{"formula": "Fe-Au-Al compound Fe2AuAl", "sg": "#139", "xc": "r2SCAN", "unscreened plasma energy of free electrons [eV]": 5.71, "least unscreened plasma energy over polarisations [eV]": 5.63, "lowest plasmon [eV]": 16.08, "plasmonic quality −ε1/ε2 at 633 nm": 0.43, "sunlight absorbed by an opaque piece [%]": 38, "daylight through a 10 nm film [%]": 29}
{"formula": "Tl2TeBr6", "sg": "#128", "xc": "r²SCAN+rVV10", "electron mass (in the ab plane) [m_e]": 0.62, "electron mass (along c) [m_e]": 0.50}
{"formula": "calcium lanthanum platinum silicide (CaLaPt2Si2)", "sg": "#164", "xc": "r2SCAN", "quadrupole coupling size (La) [MHz]": 49.3, "highest NQR line (La) [MHz]": 10.6, "field gradient Vzz (Si) [×10²¹ V/m²]": 2.46, "field gradient's asymmetry (Si)": 0.00}
{"formula": "ZnNi(BO3)2", "sg": "#148", "xc": "r2SCAN", "energy of formation [eV per atom]": -1.84}
{"formula": "HfSnS3", "sg": "Pnma", "xc": "r²SCAN+rVV10", "bulk modulus [GPa]": 33}
{"formula": "manganese titanium oxide (MnTi2O5)", "sg": "#63", "xc": "r²SCAN+U", "energy above hull [meV/atom]": 16, "density [g/cm³]": 4.04}
{"formula": "Sc-Ag-In compound ScAg2In", "sg": "#194", "xc": "r2SCAN", "plasma frequency [eV]": 4.08, "rms Fermi velocity [×10⁵ m/s]": 4.51, "resistivity times mean free path [×10⁻¹⁶ Ω m²]": 14.9, "lowest plasma frequency [eV]": 3.39, "highest plasma frequency [eV]": 4.38, "resistivity times mean free path along best axis [×10⁻¹⁶ Ω m²]": 13.6}
{"formula": "strontium platinum zinc phosphide (Sr2Pt7ZnP3)", "sg": "#119", "xc": "r2SCAN", "energy of formation [eV per atom]": -0.89}